First-principles data

* BiAu<sub>3</sub>S<sub>4</sub> in #121: DFT-PBEsol lowest optical phonon frequency at Γ (imaginary shown as negative) 20.18 1/cm
* P-6m2 MoP(10-11) on F-43m VFeSb(110): r2SCAN+rVV10 with HSE06 band edges (remark: this method failed a lab check: a barrier's change between two metals on one substrate) n-SBH 0.566 eV, p-SBH 0.879 eV
* monoclinic wolframite-type WCuO<sub>4</sub> (011) surface in #13, top layer O, then Cu, from the bulk band edges: hybrid DFT (HSE06) VBM depth below vacuum 7.55 eV
* Bi<sub>3</sub>Ga<sub>4</sub>As in #121: hybrid DFT (HSE06) calculated electronic band gap 0.00 eV
* Ni<sub>2</sub>K<sub>2</sub>Se<sub>5</sub> in #15, Se 3d core level, reference: 2H-NbSe2, in space group 194: DFT (r2SCAN) binding energy relative to the Fermi level 52.96 eV, binding energy shift ΔE<sub>B</sub> -0.14 eV, initial-state CLS 0.21 eV, relaxation contribution to the binding energy shift -0.35 eV
* MgSr<sub>6</sub>Ba<sub>2</sub> in #187: DFT (r2SCAN) E<sub>form</sub> 0.04 eV per atom
* Al<sub>11</sub>Sr<sub>3</sub> in #71, Va<sub>Al</sub><sup>×</sup> (5-fold site), 42-atom cell: hybrid DFT (HSE06) DOS within ~0.4 eV of E<sub>F</sub> 0.340 states/eV per atom
* Pt2NiGe in Fmmm, (111) surface, ending in Pt over PtGe: DFT (r2SCAN) E<sub>surf</sub> 1.53 J m-2
* CuLaSb in #194: r2SCAN+rVV10 DOS within ~0.2 eV of E<sub>F</sub> 0.770 states/eV per atom
* GaAuMgSe<sub>3</sub> in #8: hybrid DFT (HSE06) E<sub>form</sub> -0.73 eV per atom
* ReTlOCl<sub>4</sub> in #12: r2SCAN+rVV10 electron affinity of an isolated layer 6.06 eV, single-layer thickness (outermost atoms, center to center) 3.33 Å, repeat distance per layer in the bulk 5.69 Å, nearest atom-pair distance across the interlayer gap 3.43 Å
* TiY<sub>2</sub>N<sub>3</sub> in #164: DFT (r2SCAN) volume per atom 12.7 A^3/atom
* HfMg<sub>4</sub>N<sub>4</sub> in #215: DFT (r2SCAN) volume per atom 13.0 A^3/atom
* Cr6PdPtN2 in Fm-3m: DFT-PBEsol lowest optical phonon frequency at Γ (imaginary shown as negative) -83.92 1/cm
* non-crystalline (ZrO<sub>2</sub>)<sub>0.32</sub>(SiO<sub>2</sub>)<sub>0.17</sub>(TeO<sub>2</sub>)<sub>0.51</sub>: r2SCAN+rVV10 (remark: a learned potential made the glass) density 4.86 g/cm³
* Ga<sub>2</sub>Cu<sub>5</sub>Ca in #71: DFT (r2SCAN) plasma energy 5.93 eV, v<sub>F</sub>,rms 7.21 ×10⁵ m/s, electrical resistivity times electron MFP 10.8 ×10⁻¹⁶ Ω m², smallest intraband plasma frequency 5.21 eV, maximum Drude plasma frequency 6.60 eV, ρλ product along the best axis 9.26 ×10⁻¹⁶ Ω m²
* Pd<sub>5</sub>La<sub>2</sub>Ge<sub>2</sub> in #123, Pd<sub>La</sub><sup>×</sup> (12-fold site), 36-atom cell, from the pure elements: PET-OMat-S (machine-learned potential) E<sub>f</sub> 2.63 eV
* AlCoFe<sub>2</sub>C in #123: rev-vdW-DF2+SOC magnetic moment per atom 0.31 μ_B/atom
* BiAuNa<sub>2</sub> in #63: r2SCAN shifted to the HSE06 gap + SOC refractive index in the long-wavelength limit 4.73, clamped-ion dielectric permittivity ε(∞) 22.3, n(589 nm) 3.32, static electronic birefringence 2.908, 589 nm birefringence 1.193, direct absorption onset at α = 1 μm⁻¹ 0.42 eV
* Ta<sub>4</sub>TiS<sub>10</sub> in #12: DFT (r2SCAN) volume per atom 20.4 A^3/atom
* Fe7PtN2 in Fm-3m: DFT (r2SCAN) Pt-site V<sub>zz</sub> 0.00 ×10²¹ V/m², N-site V<sub>zz</sub> 0.00 ×10²¹ V/m²
* Al<sub>2</sub>AuAgTe<sub>4</sub> in #121: DFT (r2SCAN) (remark: signs depend on the cell's orientation) second-order NLO tensor element d<sub>14</sub> -57.7 pm/V
* AuRbH<sub>3</sub> in #139: DFT (r2SCAN) ab-plane hole mass 0.31 m_0, hole effective mass along c 3.2 m_0
* Ga<sub>2</sub>CuPdLa in #129: DFT (r2SCAN) La 5d electron count per atom (filled states) 2.1, lanthanum 5d band centre (filled states only, Fermi level at zero) -2.36 eV, La 4f electron count per atom (filled states) 0.2, lanthanum 4f band centre (filled states only, Fermi level at zero) -1.74 eV, Pd 4d electron count per atom (filled states) 9.2, palladium 4d band centre (filled states only, Fermi level at zero) -3.50 eV